DFT results

Q: What does r2SCAN+rVV10 give for La2CdIn5 in I4/mmm?
A: The conventional cell volume (Z = 2) is 421.6 Å³.

Q: What does MS2 give for barium dioxide in Immm?
A: The volume of the unit cell is 111.1 Å³, the number of formula units Z is 2 and the volume per atom is 18.51 Å³.

Task: estimate the DFT (r2SCAN) result for Nb4CoP in P4/mcc.
Answer: unit-cell volume 187.3 Å³ and number of atoms in the cell 12

Task: estimate the hybrid DFT (HSE06) result for AgIn5Te8 in P-42m.
Answer: unit-cell volume (14 atoms) 503.6 Å³

Q: What does PET-OMAD-S (machine-learned potential) give for Sc3RhGa2 in P4/mmm?
A: The conventional cell volume (Z = 1) is 104.9 Å³ and the volume per atom is 17.49 Å³.

Task: estimate the PET-MAD-S 1.6 (machine-learned potential) result for CdSnF6 in R-3 (remark: doubtful: it relaxed to a cell whose proportions differ from the given one's by over 8%).
Answer: cell volume V (hexagonal axes, 24 atoms) 358.1 Å³

Task: estimate the hybrid DFT (HSE06) result for Au2Ag5 in C2/m.
Answer: conventional cell volume (14 atoms) 246.8 Å³ and volume per atom 17.63 Å³

Q: What does DFT (r2SCAN) give for Co15AgSn4 in P4/mmm (remark: doubtful)?
A: The conventional cell volume (20 atoms) is 263.6 Å³ and the volume per atom is 13.18 Å³.

Q: What does DFT (r2SCAN) give for Zr2CN in R-3m?
A: The unit cell volume (hexagonal axes, Z = 3) is 150.8 Å³.

Q: What does DFT (r2SCAN) give for cubic TiS2 in Fd-3m?
A: The cell volume is 944.9 Å³ and the number of formula units Z is 16.

Task: estimate the DFT (r2SCAN) result for RhIrO4 in Cmmm.
Answer: volume of the unit cell (Z = 2) 126.1 Å³

Task: estimate the r2SCAN+U result for strontium cobalt vanadate in I41cd.
Answer: unit cell volume (Z = 8) 1270 Å³